Formula	Symmetry	Case	Functional	Result
ScTi2N3	P-3m1, trigonal	double counting: following, bands: r2scan, kelvin: 600, wavelength: 5000	r2SCAN+DMFT at 600 K with no U on the anions	PM-phase bandgap E_g in the DMFT calculation of optical spectra 0.0 eV; R(5000 nm) from DMFT 95 %; DMFT absorption coefficient at 5000 nm 52.2 per μm; optical spectral weight ratio SW_DMFT/SW_band (0.5 eV cutoff) 97 %; α_sol (flat surface, DMFT) 38.8 %; DMFT-calculated visible light transmission (VLT) through a 10 nm metal layer 74 %
Ni2O3	R-3	double counting: following, bands: r2scan, kelvin: 600, wavelength: 633	r2SCAN+DMFT at 600 K with a U on the anions	PM-phase bandgap E_g in the DMFT calculation of optical spectra 1.2 eV; R(633 nm) from DMFT 31 %; DMFT absorption coefficient at 633 nm 30.0 per μm; DMFT absorption onset (α = 5 μm⁻¹) in the insulating state 1.2 eV; α_sol (200 nm insulator film, DMFT) 73 %